KNbMoO6 in R3m, start: r²SCAN by G0W0 from r2SCAN => lowest direct r2SCAN+G0W0 bandgap 3.56 eV, difference between the direct and fundamental band gaps (G0W0 from r2SCAN) 0.04 eV